Calculated properties

cubic K₂HfTaO₆ in Fm-3m
functional: MS2
conventional cell volume: 536.2 Å³
number of formula units Z: 4

monoclinic La₄RuAu in C2/c
functional: DFT-PBEsol
conventional cell volume: 668.6 Å³
number of atoms in the cell: 24

tetragonal ZrCo₂Ag in P4/mmm
functional: DFT-r2SCAN
conventional cell volume (Z = 1): 57.60 Å³
volume per atom: 14.40 Å³

rhombohedral Ti₃MnFe₂Co₂ in R-3m
functional: DFT-r2SCAN
conventional cell volume (hexagonal axes): 304.3 Å³
number of atoms in the cell: 24
volume per atom: 12.68 Å³

Nb2MoGe2 in P4/mbm
functional: AM05
conventional cell volume: 159.9 Å³
number of atoms in the cell: 10

cubic Ag₃VSe₄ in P-43m
functional: DFT-PBEsol
remark: doubtful: two programs disagree under PBEsol
conventional cell volume (8 atoms): 220.3 Å³

monoclinic Ni₂Cu₄SnBi₇ in Pm
functional: MACE-MPA-0 (machine-learned potential)
conventional cell volume (14 atoms): 318.6 Å³

orthorhombic Cd₄ZnS₄Se in Imm2
functional: Stillinger-Weber (force field)
conventional cell volume: 484.8 Å³
number of formula units Z: 2
volume per atom: 24.24 Å³